Simulation summary

r2SCAN predicts that orthorhombic Sr3LaZnRuO8 (space group #38) has a distance to the next valence band of its spin of 0.01 eV.